DFT results

When tetragonal Ba3FeOsO7 (I4mm) is calculated with r²SCAN+U, the maximum magnetic moment on an individual atom is 3.84 μ_B, the net magnetization is 0.00 T and the magnetic energy difference ΔE = E_other − EFM (lowest-energy other order) is -159 meV per magnetic atom.
When rhombohedral MnZrO3 (R-3) is calculated with r²SCAN, the maximum magnetic moment on an individual atom is 4.16 μ_B, the net magnetization is 0.00 T and the magnetic energy difference ΔE = E_other − EFM (lowest-energy other order) is -17 meV per magnetic atom.